Calculated properties

Crystal & Space group & System & Functional & Remark & Result \\
\hline
strontium copper bismuth antimonide Sr$_{2}$Cu$_{4}$BiSb$_{3}$ & P$\bar{4}$m2 & - & r²SCAN & - & mean Bader charge (Sr) 1.43 e; mean Bader charge (Cu) -0.14 e; mean Bader charge (Bi) -0.23 e; mean Bader charge (Sb) -0.69 e \\
Y4Cu2ZnAl & R-3m & - & r²SCAN & - & elastic constant (C11) 117 GPa; elastic constant (C12) 50.3 GPa; elastic constant (C13) 40.1 GPa; elastic constant (C33) 126 GPa; elastic constant (C44) 32.2 GPa; elastic constant (C14) -9.2 GPa \\
Ba4OCl6 & P63mc & - & r2SCAN+rVV10 & - & vibrational free energy (50 K) 25 meV/atom; vibrational free energy (100 K) 19 meV/atom; vibrational free energy (200 K) -5 meV/atom; vibrational free energy (298 K) -41 meV/atom; vibrational free energy (600 K) -194 meV/atom; vibrational free energy (1000 K) -456 meV/atom \\
Sr$_{2}$Zn$_{3}$Sn$_{5}$ intermetallic & Ibam & - & r²SCAN & - & mean Bader charge (Sr) 1.43 e; mean Bader charge (Zn) -0.17 e; mean Bader charge (Sn) -0.47 e \\
R3m GeTe(11-20) on Pnma YF3(010) & - & - & r2SCAN+rVV10 & - & work of separation 0.22 J/m²; shortest distance across 2.89 Å; interface dipole 0.10 eV \\
InSbS & C2/m & - & Boltzmann equation in r2SCAN+rVV10 & - & share of the lattice thermal conductivity that is tunnelling between modes at 300 K by the Boltzmann equation in r2SCAN 1.00 %; ratio of the best direction's lattice thermal conductivity to the worst's at 300 K by the Boltzmann equation in r2SCAN 7.59; lattice thermal conductivity in its worst direction at 300 K by the Boltzmann equation in r2SCAN 1.29 W/(m K); mean width of the phonons, as a share of their frequency, at 300 K by the Boltzmann equation in r2SCAN 1.30 %; mean lattice thermal conductivity at 300 K by the Boltzmann equation in r2SCAN 4.62 W/(m K) \\
alpha-NiS & P6$_{3}$/mmc & Cl interstitial & r²SCAN & - & binding energy of one added Cl atom -3.87 eV; volume that one added Cl atom takes up 26.7 Å³; change of the cell's net moment with one Cl atom added 0.93 μB \\
hexagonal Ti$_{2}$AlC(0001) deposited on cubic BaO(100) & - & - & r2SCAN+rVV10 & this method failed a lab check: work of separation & work of separation 1.81 J/m² \\
copper germanide Cu$_{5}$Ge$_{2}$ & R$\bar{3}$m & - & r²SCAN & - & bulk modulus 125 GPa \\
tetragonal Hf$_{3}$Si$_{2}$(100) deposited on tetragonal ZrO$_{2}$(001) & - & - & r2SCAN+rVV10 & - & shortest distance across 1.99 Å; interface dipole -0.19 eV \\
manganese telluride Mn$_{2}$Te$_{3}$ & P6$_{3}$/mcm & - & r²SCAN & - & states at the Fermi level 0.31 per eV per atom \\
NiBi$_{3}$ intermetallic & Pnma & - & r2SCAN+rVV10 & - & rms displacement at 298 K (Ni, a) 0.129 Å; rms displacement at 298 K (Ni, b) 0.105 Å; rms displacement at 298 K (Ni, c) 0.128 Å; rms displacement at 298 K (Bi, a) 0.144 Å; rms displacement at 298 K (Bi, b) 0.143 Å; rms displacement at 298 K (Bi, c) 0.141 Å \\
glassy Ta$_{0.91}$W$_{0.09}$O$_{2.545}$ & - & - & r2SCAN+rVV10 & a learned potential made the glass & density 7.255 g/cm³; Young's modulus 87.930 GPa; mean coordination of the cations 5.643; mean bond length 1.947 Å; formation energy -2.948 eV/atom \\
Ca$_{4}$RhAg intermetallic & C2/c & (110) slab, terminated by Ag over Ca & r²SCAN & - & tensile surface stress averaged over directions 0.3 N/m \\
VWRu$_{2}$ intermetallic & P4/mmm & - & r²SCAN & - & plasma frequency 4.99 eV; rms Fermi velocity 4.91 ×10⁵ m/s; resistivity times mean free path 11.3 ×10⁻¹⁶ Ω m²; lowest plasma frequency 3.44 eV; highest plasma frequency 5.60 eV; resistivity times mean free path along best axis 9.30 ×10⁻¹⁶ Ω m² \\
glaserite-type Na$_{3}$Fe(PO$_{4}$)$_{2}$ & - & - & r2SCAN+U & without LO-TO splitting & top optical phonon 1175 cm-1 \\
ScZr$_{4}$Pt$_{5}$Sn$_{5}$ intermetallic & R3m & - & r²SCAN & - & bulk modulus 140 GPa \\
potassium indium iodide K$_{3}$InI$_{4}$ & Cmmm & - & r2SCAN+rVV10 & - & hole mass (along a) 1.8 m_e; hole mass (along c) 4.2 m_e; hole mass (along b) 4.4 m_e \\
amorphous HfSiO4 & - & Ti on Si's site, mean over sites & r²SCAN & the same calculation in HSE06 failed its lab check; a learned potential made the glass & transition level above valence band (+1/0) -0.01 eV; transition level above valence band (0/-1) 4.16 eV; transition level above valence band (-1/-2) 4.27 eV; transition level above valence band (0/-2) 4.22 eV \\
Na$_{6}$(PO$_{4}$)$_{2}$·H$_{2}$O & C2/c & - & r²SCAN & - & elastic constant (C11) 69.2 GPa; elastic constant (C12) 36.1 GPa; elastic constant (C13) 37.4 GPa; elastic constant (C22) 114 GPa; elastic constant (C23) 26.0 GPa; elastic constant (C33) 101 GPa \\
Ti$_{5}$Rh$_{4}$Ir intermetallic & P4/mmm & - & r²SCAN & - & volume 14.8 Å³/atom \\
Al$_{17}$O$_{21}$N$_{3}$ & P1 & - & r²SCAN & - & largest Pockels coefficient 0.12 pm/V; largest n3r 0.67 pm/V; largest n3r over the permittivity along the field 0.07 pm/V \\
Sr$_{2}$PbSn intermetallic & Amm2 & - & r²SCAN & - & shear modulus 21 GPa; Young's modulus 53 GPa \\
Fe$_{2}$PtCu intermetallic & P4/mmm & - & r²SCAN & - & net moment 1.62 μB/atom \\